4H-SiC; PET-OMAD-S (machine-learned potential); cell volume (8 atoms) 82.81 Å³
ZrAl<sub>2</sub>PbO<sub>6</sub> [I-42m]; SevenNet-0 (machine-learned potential); cell volume (Z = 2) 212.1 Å³
MnAs<sub>2</sub> [Pnnm]; GGA-PBEsol; cell volume 91.95 Å³; number of formula units Z 2; volume per atom 15.33 Å³
Y<sub>2</sub>OSeF<sub>2</sub> [R-3m]; PET-OMat-S (machine-learned potential); cell volume (hexagonal axes, Z = 6) 571.8 Å³
GeSb<sub>4</sub>Te<sub>4</sub> [P-3m1]; r2SCAN+rVV10; cell volume 277.5 Å³; number of formula units Z 1
Hf3TiSi2Ge2 [Fmmm]; GGA-PBE; cell volume 569.1 Å³; number of atoms in the cell 32
YTi2Ru3 [P4/mmm]; HSE06; cell volume (6 atoms) 95.00 Å³
PtSrAs [P6<sub>3</sub>/mmc]; GAM; cell volume 150.1 Å³; number of formula units Z 2
Pd<sub>2</sub>SeTe [P-6m2]; GGA-PBE; cell volume 82.41 Å³; number of formula units Z 1
VZrN<sub>2</sub> [P4/mmm]; MACE-MPA-0 (machine-learned potential); cell volume 43.04 Å³; number of atoms in the cell 4
perovskite ZnKF<sub>3</sub>; HSE06; cell volume 67.85 Å³; number of atoms in the cell 5; volume per atom 13.57 Å³
Ca2Mn3O8 [C2/m]; r2SCAN+U+rVV10; cell volume (26 atoms) 297.2 Å³
HfZrMoN3 [P3m1]; r2SCAN+SOC; cell volume (12 atoms) 136.4 Å³; volume per atom 11.37 Å³
AlB<sub>3</sub>N<sub>4</sub> [Imm2]; PBE+D3(BJ); cell volume (Z = 2) 165.0 Å³
zinc-blende ZnTe; GGA-PBE; cell volume 239.3 Å³; number of atoms in the cell 8
PdBa<sub>3</sub>Si [R3]; r²SCAN; cell volume (hexagonal axes, Z = 9) 1720 Å³
SiH<sub>3</sub>BrClF [Pnma]; PET-MAD-S 1.6+D3(BJ) (machine-learned potential); cell volume 541.6 Å³; number of atoms in the cell 28
SnZnSe2 [R3m]; MACE-MPA-0+D3(BJ) (machine-learned potential); cell volume (hexagonal axes) 321.1 Å³; number of formula units Z 3
CdCaCs<sub>2</sub>Sb<sub>2</sub> [P-4m2]; GGA-PBEsol; cell volume (Z = 1) 227.2 Å³; volume per atom 37.86 Å³
Mn<sub>4</sub>V<sub>3</sub>Si [Pmmm]; GGA-PBEsol; cell volume (8 atoms) 89.70 Å³
Cd<sub>2</sub>CN<sub>2</sub>F<sub>2</sub> [C2/m]; r²SCAN; cell volume (Z = 2) 203.0 Å³
PbGe<sub>15</sub> [P3m1]; GFN1-xTB (tight binding); cell volume (16 atoms) 403.7 Å³
V<sub>2</sub>OBr<sub>4</sub> [C2/c]; r2SCAN+U+rVV10; cell volume (Z = 4) 673.4 Å³; volume per atom 24.05 Å³
RhCuAl [Fmmm]; N12 (remark: doubtful: it relaxed to a cell whose proportions differ from the given one's by over 8%); cell volume 352.9 Å³; number of atoms in the cell 24